Computed values

MnAu5Sb [P4/mmm] by r2SCAN -> largest spin moment within a sphere 4.38 μB
RhPd2Zn3Ga3 [P-62m, No. 189] by r2SCAN -> resistivity times mean free path along worst axis 11.9 ×10⁻¹⁶ Ω m²
MnFe(PO4)2 [Pmc21, No. 26] by r²SCAN+U and HSE06 -> electronic permittivity 3.59, ionic permittivity 6.22, refractive index 1.89, birefringence 0.104, reflectance below the gap 0.096, electronic polarisability 15.1 Å³ per formula unit
Rb2PuO2Cl4 [C2/m, No. 12], (100)-oriented surface, top layer Rb, then O by r²SCAN+rVV10 -> tensile surface stress averaged over directions 0.0 N/m
CaMgSn [P21/m, No. 11] by r2SCAN -> energy above hull 0.0 meV/atom, cohesive energy 3.00 eV/atom, density 3.77 g/cm³, formation energy with spin-orbit coupling -0.648 eV/atom
InGa3N4 [P3m1], N on Ga's site, site 1b at 1/3 2/3 0.74, in equilibrium with the phases into which the crystal would decompose by r²SCAN with HSE06 band edges (remark: further charges may be stable) -> formation energy with Fermi level at valence band top (charge +2) 3.92 eV, formation energy with Fermi level at valence band top (charge +1) 4.96 eV, formation energy with Fermi level at valence band top (charge 0) 5.90 eV
Hf2GaC [P63/mmc, No. 194] by SevenNet-0 (machine-learned potential) -> shear modulus (Hill average) 50.45 GPa, Young's modulus (Hill average) 133.2 GPa, elastic constant C11 195.5 GPa, elastic constant C12 77.93 GPa, elastic constant C13 96.00 GPa, elastic constant C33 176.8 GPa
Rb2NaRhF6 [Fm-3m, No. 225], (110)-oriented surface, film thickness 12.0 Å by r2SCAN -> surface ionization energy 5.40 eV